Task: estimate the PBEsol result for BaMgS2 (Pmmn).
Answer: unit cell volume (Z = 2) 197.6 Å³ and volume per atom 24.70 Å³